r²SCAN+U predicts that Co3(PO4)2·H2O (space group P2_1/c, monoclinic) has a VB1–VB2 splitting in the spin channel of the VBM of 0.00 eV.
r²SCAN gives SnCr2Tl2S6 (space group P-31m, trigonal) a VB1–VB2 splitting in the spin channel of the VBM of 0.07 eV.
r²SCAN+rVV10 gives UCa2Tl3Te6 (space group C2/m, monoclinic) a VB1–VB2 splitting in the spin channel of the VBM of 0.31 eV.
r²SCAN+U gives Cs2RbCeF6 (space group P21/c) a VB1–VB2 splitting in the spin channel of the VBM of 0.00 eV.
r²SCAN+U+rVV10 predicts that CrMnK2Cl6 (space group I4/m, tetragonal) has a VB1–VB2 splitting in the spin channel of the VBM of 0.85 eV.
r²SCAN+rVV10 predicts that ScCe2Cs3S6 (space group C2/m, monoclinic) has a VB1–VB2 splitting in the spin channel of the VBM of 0.00 eV and a ΔE to VB top of opposite spin of 2.00 eV.
r²SCAN+rVV10 predicts that PuInSrCl6 (space group P-31c, trigonal) has a VB1–VB2 splitting in the spin channel of the VBM of 0.00 eV and a ΔE to VB top of opposite spin of 0.77 eV.
r²SCAN+rVV10 gives HfCe3Rb3S8 (space group R-3m, rhombohedral) a VB1–VB2 splitting in the spin channel of the VBM of 0.00 eV and a ΔE to VB top of opposite spin of 0.03 eV.
r²SCAN+U+rVV10 predicts that CuFeCl4 (space group P-42c) has a VB1–VB2 splitting in the spin channel of the VBM of 0.00 eV.
r²SCAN+U predicts that CaCrO2Br (space group C2/m) has a VB1–VB2 splitting in the spin channel of the VBM of 0.15 eV.
r²SCAN+U gives UMo5O16 (space group P2) a VB1–VB2 splitting in the spin channel of the VBM of 0.10 eV.
r²SCAN+U gives InWOF2 (space group P4/mmm) a VB1–VB2 splitting in the spin channel of the VBM of 0.00 eV.
r²SCAN+U predicts that PbCd2Ni2O6 (space group C2/m) has a VB1–VB2 splitting in the spin channel of the VBM of 0.00 eV.
r²SCAN+U gives RbFeSe2O7 (space group R-3m, rhombohedral) a VB1–VB2 splitting in the spin channel of the VBM of 0.00 eV.
r²SCAN+U predicts that Mn4CaO8 (space group P-1, triclinic) has a VB1–VB2 splitting in the spin channel of the VBM of 1.48 eV.
r²SCAN predicts that GaPtF6 (space group P-1, triclinic) has a VB1–VB2 splitting in the spin channel of the VBM of 0.68 eV.
r²SCAN+U gives MgMnO(PO4) (space group Cc) a VB1–VB2 splitting in the spin channel of the VBM of 0.23 eV.
r²SCAN gives W2AgSrO8 (space group P-1, triclinic) a VB1–VB2 splitting in the spin channel of the VBM of 0.94 eV.
r²SCAN+U gives LiTlCo2F8 (space group Cmmm) a VB1–VB2 splitting in the spin channel of the VBM of 0.01 eV.
r²SCAN+rVV10 predicts that CaAg2NpCl8 (space group P2/m) has a VB1–VB2 splitting in the spin channel of the VBM of 0.07 eV.
r²SCAN+U gives MnH2CPO6 (space group C2/m, monoclinic) a VB1–VB2 splitting in the spin channel of the VBM of 0.00 eV.
r²SCAN+U predicts that CaMn2Cm2Ti2O12 (space group P1, triclinic) has a VB1–VB2 splitting in the spin channel of the VBM of 0.01 eV.
r²SCAN predicts that AgPd(SO4)2 (space group C2/m) has a VB1–VB2 splitting in the spin channel of the VBM of 0.15 eV.
r²SCAN+rVV10 gives Pr2CeRb3S6 (space group C2/m, monoclinic) a VB1–VB2 splitting in the spin channel of the VBM of 1.96 eV and a ΔE to VB top of opposite spin of 1.94 eV.
r²SCAN gives Bi2YbO4I (space group P4/mmm, tetragonal) a VB1–VB2 splitting in the spin channel of the VBM of 0.15 eV.
r²SCAN gives Li2CaPuS4 (space group I-4m2) a VB1–VB2 splitting in the spin channel of the VBM of 0.00 eV.
r²SCAN predicts that Ce6CdSi2S14 (space group P3) has a VB1–VB2 splitting in the spin channel of the VBM of 0.00 eV and a ΔE to VB top of opposite spin of 1.18 eV.
r²SCAN+rVV10 predicts that GdCsS2 (space group R-3m, rhombohedral) has a VB1–VB2 splitting in the spin channel of the VBM of 0.00 eV.
r²SCAN+U predicts that La3MoO6 (space group R-3) has a VB1–VB2 splitting in the spin channel of the VBM of 0.03 eV.
r²SCAN predicts that PtRb2O2 (space group I4/mmm, tetragonal) has a VB1–VB2 splitting in the spin channel of the VBM of 0.00 eV.
r²SCAN+U predicts that Ga3FeLa4O12 (space group P-1, triclinic) has a VB1–VB2 splitting in the spin channel of the VBM of 0.19 eV.
r²SCAN+U gives VHfF6 (space group Fm-3m, cubic) a VB1–VB2 splitting in the spin channel of the VBM of 0.00 eV.